DFT results

r²SCAN+U predicts that K2Mn3(HPO3)4 [R-3m] (remark: without LO-TO splitting) has a highest zone-center phonon frequency of 2500 cm-1.

DFT-r2SCAN predicts that stannite Cu2HgSnSe4 [I-42m] (remark: without LO-TO splitting) has a highest zone-center phonon frequency of 229 cm-1.

PET-OMAD-S (machine-learned potential) predicts that SrPd₂Sb [R-3m, no. 166] (remark: without LO-TO splitting) has a highest zone-center phonon frequency of 190 cm-1.

GAM predicts that Ti₂Ag [I4/mmm, no. 139] (uniaxial strain ε = -1% along [100]) (remark: without LO-TO splitting) has a highest zone-center phonon frequency of 305 cm-1.